LaNiAl3 [I4mm]; r²SCAN; Ni quadrupolar coupling constant C_Q (absolute value) 5.63 MHz; highest nuclear quadrupole resonance frequency of nickel 2.82 MHz
Mg2Pt3CuSi4 [P-4m2]; r²SCAN; Cu quadrupolar coupling constant C_Q (absolute value) 9.84 MHz; highest nuclear quadrupole resonance frequency of copper 4.92 MHz
SrNiCu [P-6m2]; r²SCAN; Ni quadrupolar coupling constant C_Q (absolute value) 1.92 MHz; highest nuclear quadrupole resonance frequency of nickel 0.959 MHz; main component V_zz of the EFG tensor at Cu 2.93 ×10²¹ V/m²; EFG asymmetry parameter η at the Cu site 0.00; Cu quadrupolar coupling constant C_Q (absolute value) 15.6 MHz; highest nuclear quadrupole resonance frequency of copper 7.80 MHz
Ba2TaWO6 [Fm-3m]; r2SCAN+U; O quadrupolar coupling constant C_Q (absolute value) 2.19 MHz; highest nuclear quadrupole resonance frequency of oxygen 0.655 MHz
CrMnRu4 [Amm2]; r²SCAN; Mn quadrupolar coupling constant C_Q (absolute value) 16.0 MHz; highest nuclear quadrupole resonance frequency of manganese 4.68 MHz
PdC10N2H10Cl4 [C2/m]; r2SCAN+rVV10; Cl quadrupolar coupling constant C_Q (absolute value) 33.6 MHz; highest nuclear quadrupole resonance frequency of chlorine 16.8 MHz
Mg4NiBi [Immm]; r²SCAN; Bi quadrupolar coupling constant C_Q (absolute value) 276 MHz; highest nuclear quadrupole resonance frequency of bismuth 45.2 MHz
Sr2Ag4Zn3In [P-4m2]; r²SCAN; In quadrupolar coupling constant C_Q (absolute value) 172 MHz; highest nuclear quadrupole resonance frequency of indium 28.7 MHz
Ba3ScTi2O8 [P-3m1]; r2SCAN+U; Ti quadrupolar coupling constant C_Q (absolute value) 25.8 MHz; highest nuclear quadrupole resonance frequency of titanium 5.53 MHz
HfIrIn [P-62m]; r²SCAN; In quadrupolar coupling constant C_Q (absolute value) 207 MHz; highest nuclear quadrupole resonance frequency of indium 34.2 MHz
Na3LiFeH6 [R-3m]; r²SCAN; Li quadrupolar coupling constant C_Q (absolute value) 0.331 MHz; highest nuclear quadrupole resonance frequency of lithium 0.165 MHz; main component V_zz of the EFG tensor at Fe -0.012 ×10²¹ V/m²; EFG asymmetry parameter η at the Fe site 0.00; main component V_zz of the EFG tensor at H 0.71 ×10²¹ V/m²; EFG asymmetry parameter η at the H site 0.18
C16H19BrO3S [P-1]; r2SCAN+rVV10; Br quadrupolar coupling constant C_Q (absolute value) 548 MHz; highest nuclear quadrupole resonance frequency of bromine 274 MHz
Ba4PdGa4 [P4_2/nmc]; r²SCAN; Ga quadrupolar coupling constant C_Q (absolute value) 12.0 MHz; highest nuclear quadrupole resonance frequency of gallium 6.07 MHz
GdScGe [I4/mmm]; r²SCAN; Sc quadrupolar coupling constant C_Q (absolute value) 8.21 MHz; highest nuclear quadrupole resonance frequency of scandium 1.62 MHz; main component V_zz of the EFG tensor at Ge -0.89 ×10²¹ V/m²; EFG asymmetry parameter η at the Ge site 0.00; Ge quadrupolar coupling constant C_Q (absolute value) 4.21 MHz; highest nuclear quadrupole resonance frequency of germanium 0.701 MHz
K2PdVS4 [Fddd]; r2SCAN+rVV10; V quadrupolar coupling constant C_Q (absolute value) 3.05 MHz; highest nuclear quadrupole resonance frequency of vanadium 0.611 MHz; main component V_zz of the EFG tensor at S 7.02 ×10²¹ V/m²; EFG asymmetry parameter η at the S site 0.24; S quadrupolar coupling constant C_Q (absolute value) 11.8 MHz; highest nuclear quadrupole resonance frequency of sulfur 5.95 MHz
Cr2Pt5Al [Pbam]; r²SCAN; Al quadrupolar coupling constant C_Q (absolute value) 4.89 MHz; highest nuclear quadrupole resonance frequency of aluminum 1.46 MHz
Rb4VS4 [P4_2/nmc]; r2SCAN+rVV10; V quadrupolar coupling constant C_Q (absolute value) 8.04 MHz; highest nuclear quadrupole resonance frequency of vanadium 1.72 MHz; main component V_zz of the EFG tensor at S 2.41 ×10²¹ V/m²; EFG asymmetry parameter η at the S site 0.64; S quadrupolar coupling constant C_Q (absolute value) 4.05 MHz; highest nuclear quadrupole resonance frequency of sulfur 2.16 MHz
Ag8In2Ga [C2/m]; r²SCAN; Ga quadrupolar coupling constant C_Q (absolute value) 3.09 MHz; highest nuclear quadrupole resonance frequency of gallium 1.56 MHz
KBeInCl4 [P21/m]; r2SCAN+rVV10; Be quadrupolar coupling constant C_Q (absolute value) 0.052 MHz; highest nuclear quadrupole resonance frequency of beryllium 0.026 MHz; main component V_zz of the EFG tensor at In 1.21 ×10²¹ V/m²; EFG asymmetry parameter η at the In site 0.38; In quadrupolar coupling constant C_Q (absolute value) 22.5 MHz; highest nuclear quadrupole resonance frequency of indium 3.71 MHz
Mg2ScNb3N6 [C2/m]; r²SCAN; Sc quadrupolar coupling constant C_Q (absolute value) 2.94 MHz; highest nuclear quadrupole resonance frequency of scandium 0.574 MHz
Tl2USe2S2 [Immm]; r2SCAN+rVV10; S quadrupolar coupling constant C_Q (absolute value) 2.31 MHz; highest nuclear quadrupole resonance frequency of sulfur 1.19 MHz
CaNiSn [Pnma]; r²SCAN; Ni quadrupolar coupling constant C_Q (absolute value) 9.86 MHz; highest nuclear quadrupole resonance frequency of nickel 5.23 MHz; main component V_zz of the EFG tensor at Sn 7.85 ×10²¹ V/m²; EFG asymmetry parameter η at the Sn site 0.02
Ru2PdAl3 [P4/mmm]; r²SCAN; Pd quadrupolar coupling constant C_Q (absolute value) 116 MHz; highest nuclear quadrupole resonance frequency of palladium 34.8 MHz
Rb2NaSrCl5 [Cmc2_1]; r2SCAN+rVV10; Sr quadrupolar coupling constant C_Q (absolute value) 24.9 MHz; highest nuclear quadrupole resonance frequency of strontium 4.15 MHz
RbBeBr3 [C2/m]; r2SCAN+rVV10; Be quadrupolar coupling constant C_Q (absolute value) 0.256 MHz; highest nuclear quadrupole resonance frequency of beryllium 0.143 MHz
CaAu2Al [R-3m]; r²SCAN; Al quadrupolar coupling constant C_Q (absolute value) 12.3 MHz; highest nuclear quadrupole resonance frequency of aluminum 3.69 MHz
Sr3Sc2Ge3O12 [Ia-3d]; r²SCAN; Sc quadrupolar coupling constant C_Q (absolute value) 13.0 MHz; highest nuclear quadrupole resonance frequency of scandium 2.78 MHz; main component V_zz of the EFG tensor at Ge -3.57 ×10²¹ V/m²; EFG asymmetry parameter η at the Ge site 0.00; Ge quadrupolar coupling constant C_Q (absolute value) 16.9 MHz; highest nuclear quadrupole resonance frequency of germanium 2.82 MHz
Mg2NiBr6 [C2/m]; r2SCAN+U+rVV10; Ni quadrupolar coupling constant C_Q (absolute value) 1.99 MHz; highest nuclear quadrupole resonance frequency of nickel 1.00 MHz
FrPaB2O6 [Pmn21]; r²SCAN; B quadrupolar coupling constant C_Q (absolute value) 2.99 MHz; highest nuclear quadrupole resonance frequency of boron 1.51 MHz
C9H10CuN6O [P-1]; r2SCAN+rVV10; O quadrupolar coupling constant C_Q (absolute value) 6.59 MHz; highest nuclear quadrupole resonance frequency of oxygen 1.83 MHz
RbLaTe2O8 [C2/c]; r²SCAN; La quadrupolar coupling constant C_Q (absolute value) 28.9 MHz; highest nuclear quadrupole resonance frequency of lanthanum 5.80 MHz; main component V_zz of the EFG tensor at Te 13.0 ×10²¹ V/m²; EFG asymmetry parameter η at the Te site 0.83
CrAlSi [Fdd2]; r²SCAN; Al quadrupolar coupling constant C_Q (absolute value) 7.04 MHz; highest nuclear quadrupole resonance frequency of aluminum 2.11 MHz; main component V_zz of the EFG tensor at Si -2.12 ×10²¹ V/m²; EFG asymmetry parameter η at the Si site 0.33